Q: What does r2SCAN+rVV10 and r2SCAN give for Ag1 Ga1 S4 Sn1 (I-4)?
A: The band center of the strongest IR absorption is 324 1/cm, the integrated IR intensity (strongest peak) is 865 km/mol, the sum of IR intensities is 1877 km/mol and the highest polar longitudinal optical phonon frequency is 380 1/cm.

Q: What does r2SCAN give for BaZrGe3O9 (P-6c2)?
A: The band center of the strongest IR absorption is 740 1/cm, the integrated IR intensity (strongest peak) is 2912 km/mol, the sum of IR intensities is 10762 km/mol and the highest polar longitudinal optical phonon frequency is 915 1/cm.

Q: What does r2SCAN+rVV10 and r2SCAN give for Br9 Cs3 Er2 (R-3c)?
A: The band center of the strongest IR absorption is 189 1/cm, the integrated IR intensity (strongest peak) is 334 km/mol, the sum of IR intensities is 1013 km/mol and the highest polar longitudinal optical phonon frequency is 210 1/cm.

Q: What does r2SCAN+U and HSE06 give for Cd1 O3 V1 (Pnma)?
A: The band center of the strongest IR absorption is 570 1/cm, the integrated IR intensity (strongest peak) is 891 km/mol, the sum of IR intensities is 3683 km/mol and the highest polar longitudinal optical phonon frequency is 964 1/cm.

Q: What does r2SCAN give for Rb2WO4 (C2/m)?
A: The band center of the strongest IR absorption is 830 1/cm, the integrated IR intensity (strongest peak) is 647 km/mol, the sum of IR intensities is 2291 km/mol and the highest polar longitudinal optical phonon frequency is 937 1/cm.

Q: What does r2SCAN+U and HSE06 give for Mg1 O12 P4 V1 (C2/c)?
A: The band center of the strongest IR absorption is 998 1/cm, the integrated IR intensity (strongest peak) is 2200 km/mol, the sum of IR intensities is 12638 km/mol and the highest polar longitudinal optical phonon frequency is 1379 1/cm.

Q: What does r2SCAN+rVV10 and r2SCAN give for hexagonal barium bromide (P-62m)?
A: The band center of the strongest IR absorption is 126 1/cm, the integrated IR intensity (strongest peak) is 66.5 km/mol, the sum of IR intensities is 285 km/mol and the highest polar longitudinal optical phonon frequency is 164 1/cm.

Task: estimate the r2SCAN+rVV10 and r2SCAN result for Ba2ZrSe2S2 (I4/mmm).
Answer: band center of the strongest IR absorption 352 1/cm, integrated IR intensity (strongest peak) 2596 km/mol, sum of IR intensities 5504 km/mol and highest polar longitudinal optical phonon frequency 425 1/cm

Task: estimate the r2SCAN result for CsNH2SO3 (cesium sulfamate) (Pnma).
Answer: band center of the strongest IR absorption 1247 1/cm, integrated IR intensity (strongest peak) 519 km/mol, sum of IR intensities 3372 km/mol and highest polar longitudinal optical phonon frequency 3501 1/cm

Task: estimate the r2SCAN+U+rVV10 and HSE06 result for F12 Fe1 Sb2 (P-1).
Answer: band center of the strongest IR absorption 583 1/cm, integrated IR intensity (strongest peak) 416 km/mol, sum of IR intensities 2938 km/mol and highest polar longitudinal optical phonon frequency 723 1/cm

Task: estimate the r2SCAN+rVV10 and r2SCAN result for AlTe (aluminum monotelluride) (R3m).
Answer: band center of the strongest IR absorption 261 1/cm, integrated IR intensity (strongest peak) 329 km/mol, sum of IR intensities 368 km/mol and highest polar longitudinal optical phonon frequency 438 1/cm

Task: estimate the r2SCAN+U and HSE06 result for Ba2 Co1 Ge2 O7 (P-421m).
Answer: band center of the strongest IR absorption 686 1/cm, integrated IR intensity (strongest peak) 1559 km/mol, sum of IR intensities 6364 km/mol and highest polar longitudinal optical phonon frequency 848 1/cm

Task: estimate the r2SCAN result for C1 O8 Rb3 V1 (Cm).
Answer: band center of the strongest IR absorption 1575 1/cm, integrated IR intensity (strongest peak) 1504 km/mol, sum of IR intensities 4627 km/mol and highest polar longitudinal optical phonon frequency 1619 1/cm

Q: What does r2SCAN+rVV10 and r2SCAN give for CaGa2Se4 (calcium selenogallate) (Cccm)?
A: The band center of the strongest IR absorption is 213 1/cm, the integrated IR intensity (strongest peak) is 475 km/mol, the sum of IR intensities is 1767 km/mol and the highest polar longitudinal optical phonon frequency is 285 1/cm.